Simulation summary

When a neutral vacant oxygen site in anti-ThCr2Si2-type Gd2BiO2 (μ_O at the O-rich limit) is calculated with r2SCAN meta-GGA, the formation energy is 6.22 eV.
We ran BEEF-vdW on KSbTe2 (P4mm) and found that its formation energy is -0.43 eV per atom.
When Ni3OF5 (Amm2) is calculated with r2SCAN+U, the electron mass (along b) is 15 m_e and the electron mass (along c) is 20 m_e.
We ran r2SCAN shifted to the HSE06 gap on KRaAmWO6 (F-43m) and found that its direct absorption at 589 nm is 0.00 per μm and its efficiency of an ideal solar cell 0.5 μm thick by direct absorption is 12.7 %.
We ran r2SCAN+rVV10 on Bi4 Cd1 S7 (P-3m1) and found that its volume is 25.1 Å³ per atom.
When As1 Lu1 Se1 (Pnma) is calculated with r2SCAN with spin–orbit coupling (remark: The undoped crystal's own electrons and holes change the coefficient by 10 μV/K or more up to 10¹⁹ per cm³ at 300 K, up to 10²⁰ at 600 K and up to 10²⁰ at 900 K, and the second set's often at heavier doping and lower temperature too. Those values, of which some even have their sign reversed, hang on the gap, and on giving electrons and holes the same relaxation time. r2SCAN usually makes a gap too narrow), the undoped Seebeck coefficient (300 K) is -40 μV/K, the undoped Seebeck coefficient (600 K) is -79 μV/K and the undoped Seebeck coefficient (900 K) is -107 μV/K.
When Al4 Ba1 Se7 (Pmn2_1) is calculated with r2SCAN+rVV10, the field gradient Vzz (Ba) is 3.28 ×10²¹ V/m², the field gradient's asymmetry (Ba) is 0.29, the quadrupole coupling size (Ba) is 18.7 MHz and the highest NQR line (Ba) is 9.49 MHz.
When a neutral vacant iron site in Al3 Fe2 Si3 (P2_1/c) (Wyckoff 4e, x = 0.17, y = 0.12, z = 0.23, iron-rich growth conditions) is calculated with r2SCAN meta-GGA, the unrelaxed formation energy is 2.50 eV and the change of net moment is 0.0 μB.